First-principles data

We ran rVV10 on Ga$_2$NP (space group P3m1) and found that its unit cell volume is 65.67 Å³, its number of atoms in the cell is 4 and its volume per atom is 16.42 Å³.

When Ra$_3$HgNb$_2$O$_9$ (space group P$\bar{3}$m1) is calculated with DFT-r2SCAN, the volume of the conventional unit cell (15 atoms) is 230.4 Å³.

We ran rMS-RPBEl on Rb$_2$CdF$_4$ (space group I4/mmm) and found that its volume of the conventional unit cell (Z = 2) is 299.9 Å³.

We ran HSEsol on rock salt BaS (space group Fm$\bar{3}$m) and found that its unit cell volume is 255.5 Å³, its number of formula units Z is 4 and its volume per atom is 31.94 Å³.

We ran DFT-r2SCAN on GaSi$_3$N$_5$ (space group Cm) and found that its cell volume V (54 atoms) is 562.1 Å³ and its volume per atom is 10.41 Å³.

When rhombohedral LaNiO$_3$ is calculated with PBE+U, the unit cell volume (hexagonal axes) is 352.2 Å³ and the number of formula units Z is 6.

We ran DFT-r2SCAN on La$_2$GdO$_3$ (space group P$\bar{3}$m1) and found that its cell volume is 97.26 Å³ and its number of atoms in the cell is 6.

When gamma-Si$_3$N$_4$ (space group Fd$\bar{3}$m) is calculated with DFT (LDA), the cell volume V is 454.7 Å³ and the number of atoms in the cell is 56.